Compound	Symmetry	Functional	Remark	Result
PbSnTe2	#123	r2SCAN	-	volume of the unit cell 134.2 Å³; number of atoms in the cell 4
InGa	#187	vdW-DF3-opt1	-	volume of the unit cell 45.23 Å³; number of formula units Z 1
Li7Ba2Au	#38	PBEsol	-	volume of the unit cell (Z = 2) 524.6 Å³; volume per atom 26.23 Å³
RbCl2	#139	optB88-vdW	-	volume of the unit cell 401.1 Å³; number of atoms in the cell 12; volume per atom 33.43 Å³
MgZn4Se3Te2	#160	r2SCAN	-	volume of the unit cell (hexagonal axes) 776.4 Å³; number of formula units Z 3; volume per atom 25.88 Å³
Ca3PF3	#11	SevenNet-0 (machine-learned potential)	-	volume of the unit cell 298.5 Å³; number of formula units Z 2; volume per atom 21.32 Å³
Cr3Al	#225	r2SCAN+rVV10	doubtful	volume of the unit cell (Z = 4) 214.0 Å³
Pb3Hg2Te5	R-3m	r2SCAN	-	volume of the unit cell (hexagonal axes) 965.3 Å³; number of formula units Z 3; volume per atom 32.18 Å³
Ga3Al2BP6	#156	r2SCAN	-	volume of the unit cell 227.6 Å³; number of atoms in the cell 12
CuPt2SnO7	#2	r2SCAN+U	-	volume of the unit cell 247.1 Å³; number of atoms in the cell 22; volume per atom 11.23 Å³
Sr3SiO	Pnma	HSE06	-	volume of the unit cell 512.4 Å³; number of atoms in the cell 20
Hf3TaSiC	Aem2	r2SCAN	-	volume of the unit cell (24 atoms) 383.1 Å³
Ca4Sn2Se7S	#6	SevenNet-0 (machine-learned potential)	-	volume of the unit cell 371.6 Å³; number of atoms in the cell 14; volume per atom 26.54 Å³
Rh2NiAl4	#166	r2SCAN	-	volume of the unit cell (hexagonal axes, Z = 3) 297.1 Å³; volume per atom 14.15 Å³
Cd2AlSbO6	#14	r2SCAN	-	volume of the unit cell 217.4 Å³; number of formula units Z 2
Al2PSb	#156	PET-OMat-S (machine-learned potential)	-	volume of the unit cell 303.3 Å³; number of formula units Z 3; volume per atom 25.27 Å³
Ca2ScAgS4	#10	r2SCAN	-	volume of the unit cell 168.9 Å³; number of formula units Z 1; volume per atom 21.12 Å³
Ca2LaTaO6	R3	r2SCAN	-	volume of the unit cell (hexagonal axes) 418.5 Å³; number of formula units Z 3; volume per atom 13.95 Å³
SrNiF4	Cmc21	r2SCAN+U	-	volume of the unit cell 321.8 Å³; number of atoms in the cell 24
CoPt3GeSi3	Pm	PET-OMat-S (machine-learned potential)	-	volume of the unit cell 118.4 Å³; number of formula units Z 1; volume per atom 14.80 Å³
K2PdS2	#36	PBEsol	-	volume of the unit cell 485.8 Å³; number of formula units Z 4
ScZrFeCu	#216	r2SCAN	-	volume of the unit cell (16 atoms) 265.6 Å³
LuIrAl	#189	PBEsol	-	volume of the unit cell 161.6 Å³; number of formula units Z 3
ScHfCu4	P4/mmm	PET-MAD-S 1.6 (machine-learned potential)	-	volume of the unit cell (6 atoms) 89.73 Å³
Ir3Co5	#42	PBEsol	-	volume of the unit cell (32 atoms) 382.0 Å³; volume per atom 11.94 Å³
Mg5CBi2	#119	r2SCAN+rVV10	-	volume of the unit cell (16 atoms) 353.3 Å³; volume per atom 22.08 Å³
NaFeAs2O7	P21/c	HSE06	-	volume of the unit cell 573.8 Å³; number of formula units Z 4
Pb7SiC4	#156	SCAN+rVV10	-	volume of the unit cell (12 atoms) 284.3 Å³
Cs2CdZn2O4	C2/m	MACE-MPA-0+D3(BJ) (machine-learned potential)	-	volume of the unit cell (Z = 2) 317.2 Å³; volume per atom 17.62 Å³
SiCO4	P4/nbm	SevenNet-l3i5 (machine-learned potential)	-	volume of the unit cell (12 atoms) 86.57 Å³
Ca6MgCd3InGa	#107	r2SCAN	-	volume of the unit cell 666.3 Å³; number of formula units Z 2
Ca2Sb	#139	r2SCAN	-	volume of the unit cell 379.2 Å³; number of atoms in the cell 12; volume per atom 31.60 Å³